Simulation summary

With r2SCAN+rVV10, we obtain for FrGa3I8 (C2/m) a ΔE_hull of 52 meV atom⁻¹, a ρ of 4.39 g cm⁻³ and an E_form (SOC) of -0.693 eV atom⁻¹.
Calculations on C26H38N6Ni (C2/m) with r2SCAN+rVV10 yield a ΔE_hull of 139 meV atom⁻¹, a cohesion energy of 4.62 eV atom⁻¹ and a ρ of 1.30 g cm⁻³.
With r2SCAN+U, we obtain for AlTaVO6 (P4_2nm) a ΔE_hull of 24 meV atom⁻¹, a ρ of 6.48 g cm⁻³ and an E_form (SOC) of -3.002 eV atom⁻¹.
With r2SCAN+U, we obtain for CsNaPuF6 (P-31c) a ΔE_hull of 59 meV atom⁻¹ and a ρ of 4.26 g cm⁻³.
Calculations on La10Ru2Br15 (P-1) with r2SCAN+rVV10 yield a ΔE_hull of 12 meV atom⁻¹, a cohesion energy of 4.70 eV atom⁻¹ and a ρ of 4.97 g cm⁻³.
With r2SCAN+rVV10, we obtain for C11H11N3O (P-1) a ΔE_hull of 191 meV atom⁻¹, a cohesion energy of 5.02 eV atom⁻¹ and a ρ of 1.40 g cm⁻³.
Calculations on Tutton salt Rb2Cu(SO4)2·6H2O with r²SCAN yield a ΔE_hull of 0.0 meV atom⁻¹, a cohesion energy of 3.87 eV atom⁻¹ and a ρ of 2.61 g cm⁻³. Experiment gives it a density of 2.57 g/cm³.
Calculations on CdI2-type GeI2 (P-3m1) with r2SCAN+rVV10 yield a ΔE_hull of 0.0 meV atom⁻¹, a cohesion energy of 2.63 eV atom⁻¹, a ρ of 5.09 g cm⁻³ and an E_form (SOC) of -0.295 eV atom⁻¹. As measured, it has a cohesive energy of 2.31 eV per atom (heats of formation) and a formation enthalpy of -92 kJ/mol, or -0.318 eV/atom (298 K).
With r2SCAN+rVV10, we obtain for C9H8S3 (P212121) a ΔE_hull of 149 meV atom⁻¹, a cohesion energy of 4.85 eV atom⁻¹ and a ρ of 1.57 g cm⁻³.
Calculations on C16H19NO2 (P2_1) with r2SCAN+rVV10 yield a ΔE_hull of 192 meV atom⁻¹, a cohesion energy of 4.81 eV atom⁻¹ and a ρ of 1.32 g cm⁻³.
With r2SCAN+U, we obtain for Cr2P5O16 (P2/c) a ΔE_hull of 9 meV atom⁻¹ and a ρ of 2.77 g cm⁻³.
Calculations on Cs2OsBr2Cl4 (I4/mmm) with r2SCAN+rVV10 yield a ΔE_hull of 1 meV atom⁻¹, a cohesion energy of 3.46 eV atom⁻¹, a ρ of 4.61 g cm⁻³ and an E_form (SOC) of -1.425 eV atom⁻¹.